HfZrO4 [Pmmn], +1% uniaxial strain along [010] by GGA-PBEsol → E(ε) − E(0) 0.851 meV/atom, σ_uniaxial (tensile > 0) 2.482 GPa
KTaO3 [Pm-3m], under biaxial strain of +0.75% in the (001) plane by PET-MAD-S 1.6 (machine-learned potential) → E(ε) − E(0) 1.897 meV/atom, mean biaxial stress (tension positive) 3.158 GPa
antifluorite Rb2Se [Fm-3m], under biaxial strain of -1.5% in the (001) plane by GGA-PBEsol → E(ε) − E(0) 2.245 meV/atom, mean biaxial stress (tension positive) -0.454 GPa
marcasite-type FeSe2, under biaxial strain of -2.4% in the (100) plane by GGA-PBEsol → E(ε) − E(0) 18.23 meV/atom, mean biaxial stress (tension positive) -7.803 GPa
β-MoGe2, under biaxial strain of -1% in the (001) plane by PET-OMat-S (machine-learned potential) → E(ε) − E(0) 3.492 meV/atom, mean biaxial stress (tension positive) -3.671 GPa
MgCdZn4O6 [Cm], sheared by +5.4% between the [001] and [010] axes by GGA-PBEsol → E(ε) − E(0) 3.815 meV/atom, σ_shear 1.821 GPa
CsAu [Pm-3m], under biaxial strain of -1.2% in the (110) plane by SevenNet-0 (machine-learned potential) → E(ε) − E(0) 0.774 meV/atom, mean biaxial stress (tension positive) -0.256 GPa
InAlPAs [Pmm2], under biaxial strain of -0.5% in the (001) plane by PET-OMAD-S (machine-learned potential) → E(ε) − E(0) 0.341 meV/atom, mean biaxial stress (tension positive) -0.458 GPa
Y2C [R-3m], under biaxial strain of +4.5% in the (0001) plane by PET-OMat-S (machine-learned potential) → E(ε) − E(0) 42.66 meV/atom, mean biaxial stress (tension positive) 6.328 GPa
SiGe [P-3m1], uniaxial [0001] strain of +3.6%, laterally clamped by r²SCAN → E(ε) − E(0) 16.12 meV/atom, σ_uniaxial (tensile > 0) 6.623 GPa
ZnSe, under biaxial strain of -1% in the (111) plane by RPBE → E(ε) − E(0) 1.554 meV/atom, mean biaxial stress (tension positive) -0.948 GPa
Fe2CoPdNi4 [C2/m], -0.75% uniaxial strain along [010] by MACE-MPA-0 (machine-learned potential) → E(ε) − E(0) 0.326 meV/atom, σ_uniaxial (tensile > 0) -1.168 GPa
3C-SiC, under biaxial strain of -1.2% in the (001) plane by LDA → E(ε) − E(0) 4.157 meV/atom, mean biaxial stress (tension positive) -5.579 GPa
InN, under biaxial strain of +2.4% in the (0001) plane, other dimensions fixed by PET-OMat-S (machine-learned potential) → E(ε) − E(0) 15.46 meV/atom, mean biaxial stress (tension positive) 6.194 GPa
B2PSb [R3m], under biaxial strain of +2% in the (0001) plane by rev-vdW-DF2 → E(ε) − E(0) 10.93 meV/atom, mean biaxial stress (tension positive) 5.565 GPa
GaAlNP [P3m1], uniaxial strain ε = +1% along [0001] by GGA-PBEsol → E(ε) − E(0) 1.049 meV/atom, σ_uniaxial (tensile > 0) 2.274 GPa
tetragonal Pt2Si, sheared by +3.38% between the [100] and [001] axes by SevenNet-l3i5 (machine-learned potential) (remark: doubtful: this method may have relaxed the cell to another structure than the given one) → E(ε) − E(0) 1.645 meV/atom, σ_shear 0.999 GPa
GaAl2N3 [I4/mmm], under biaxial strain of -0.75% in the (100) plane by CHGNet 0.3.0 (machine-learned potential) → E(ε) − E(0) 1.552 meV/atom, mean biaxial stress (tension positive) -3.678 GPa
tetragonal PtS, uniaxial strain ε = +1% along [001] by SevenNet-0 (machine-learned potential) → E(ε) − E(0) 0.741 meV/atom, σ_uniaxial (tensile > 0) 1.273 GPa
cubic CdF2, under biaxial strain of -1.6% in the (001) plane by AM05 → E(ε) − E(0) 3.795 meV/atom, mean biaxial stress (tension positive) -3.123 GPa
Mg2Si [Fm-3m], under biaxial strain of -1.5% in the (001) plane by SevenNet-l3i5 (machine-learned potential) → E(ε) − E(0) 2.926 meV/atom, mean biaxial stress (tension positive) -1.478 GPa
MgO [Fm-3m], +2% biaxial strain in the (110) plane by GGA-PBEsol → E(ε) − E(0) 8.109 meV/atom, mean biaxial stress (tension positive) 7.140 GPa
NaTlO2 [R-3m], under biaxial strain of -1% in the (0001) plane by PBEsol+D3(BJ) → E(ε) − E(0) 1.740 meV/atom, mean biaxial stress (tension positive) -2.160 GPa
ZnTe [F-43m], +1.6% biaxial strain in the (001) plane, other dimensions held by r²SCAN → E(ε) − E(0) 4.988 meV/atom, mean biaxial stress (tension positive) 1.621 GPa